DFT results

[HSE06] monoclinic Sc6SeS5 in No. 12: computed band gap = 0.00 eV
[r2SCAN+rVV10 with HSE06 band edges] InGa3N4(010) [wurtzite (11-20)] on AgCl(100): valence offset (film less substrate) = 0.344 eV, conduction offset (film less substrate) = 0.173 eV
[HSE06 with spin–orbit coupling] Au2SbS2 in C2/m: undoped carriers of each sign (600 K) = 1.1e+15 per cm³, undoped carriers of each sign (900 K) = 1e+17 per cm³
[LDA] rhombohedral KLaS2 (potassium lanthanum sulfide) in No. 166: hole mass (harmonic mean over directions) = 0.748 m_e
[r2SCAN with spin–orbit coupling] orthorhombic C16H16CaO5S in No. 36: valence spin splitting = 0.00 meV, conduction spin splitting = 0.00 meV
[SOGGA] orthorhombic AgCNS in No. 58, Ge_S defect, substituted fraction x = 1/8: substitution energy = 1.97 eV
[r2SCAN with HSE06 band edges] monoclinic Pb5Zr4TiO15 (PZT 80/20) in No. 8, N_O defect, 2a position with (x, y, z) = (0.4, 0, 0.42): unpaired electrons (charge +3) = 2, unpaired electrons (charge +2) = 1, unpaired electrons (charge +1) = 0.00, unpaired electrons (charge 0) = 1, unpaired electrons (charge -1) = 0.00
[r2SCAN+rVV10 and r2SCAN] CdZn3Se4 in Amm2: strongest Raman line = 163 cm-1, strongest Raman line percent of area = 37, strongest Raman line efficiency = 60 ×10⁻⁹ per cm per sr, total Raman efficiency = 160 ×10⁻⁹ per cm per sr, mean electronic permittivity = 6.47
[r2SCAN with HSE06 band edges] cubic Y3Ga5O12 (yttrium gallium garnet) in No. 230, V_Y defect (remark: further charges may be stable): zero phonon line (electron capture at charge -2) = 2.96 eV, relaxation energy (electron capture at charge -2) = 1.24 eV, mean phonon energy (electron capture at charge -2) = 51 meV, lower bound on the Huang Rhys factor (electron capture at charge -2) = 24.4, classical barrier to nonradiative capture (electron capture at charge -2) = 0.60 eV, emission peak if radiative (electron capture at charge -2) = 1.73 eV
[r²SCAN] monoclinic Sc6AsP5 in No. 12: band centre from the Fermi level (filled shells, P 3p) = -2.60 eV
[r2SCAN+rVV10] triclinic C30H46 in No. 2: elastic constant (C11) = 20.9 GPa, elastic constant (C12) = 5.5 GPa, elastic constant (C13) = 6.7 GPa, elastic constant (C22) = 26.2 GPa, elastic constant (C23) = 5.8 GPa, elastic constant (C33) = 29.2 GPa
[r²SCAN] orthorhombic Ba3InAlSi2 in No. 44: interband ε2 (3 eV) = 14, interband ε2 (5 eV) = 5.7
[r2SCAN+rVV10] monoclinic RbRe2O4F7 in No. 13: field gradient Vzz (Rb) = 0.78 ×10²¹ V/m², field gradient's asymmetry (Rb) = 0.47, quadrupole coupling size (Rb) = 2.51 MHz, highest NQR line (Rb) = 1.30 MHz, field gradient Vzz (Re) = -33.7 ×10²¹ V/m², field gradient's asymmetry (Re) = 0.26
[r²SCAN] orthorhombic TiMn6Al5 in No. 71: shear modulus = 57 GPa
[r²SCAN] Cu2Al2TeS3 in C2: volume = 20.4 Å³/atom
[r²SCAN] hexagonal BaSrPd4In2 in No. 187: field gradient Vzz (Ba) = -14.9 ×10²¹ V/m², field gradient's asymmetry (Ba) = 0.00, quadrupole coupling size (Ba) = 85.3 MHz, highest NQR line (Ba) = 42.6 MHz, field gradient Vzz (Sr) = -7.02 ×10²¹ V/m², field gradient's asymmetry (Sr) = 0.00